{"compound": "sodium promethium dysprosium telluride Na3PmDy2Te6", "space_group": "C2/m", "method": "HSE06 hybrid DFT", "remark": "4f levels left out", "calculated least direct gap [eV]": 2.38, "calculated band gap with spin-orbit coupling [eV]": 1.44, "calculated least direct gap with spin-orbit coupling [eV]": 2.25}
{"compound": "BaSi4O9", "space_group": "P321", "method": "GW (G0W0@r2SCAN)", "calculated least direct gap [eV]": 7.85, "quasiparticle weight at valence top": 0.81, "quasiparticle weight at conduction bottom": 0.87, "calculated band gap with spin-orbit coupling [eV]": 7.85, "calculated least direct gap with spin-orbit coupling [eV]": 7.85}